Compound & Space group & Case & Method & Maximum first-shell Te–neighbour separation r_max [Å] & Strain perpendicular to the (100) plane [%] \\
\hline
SnHgSeTe & Pm & +0.8% biaxial strain in the (100) plane & rVV10 & 3.410 & -0.822 \\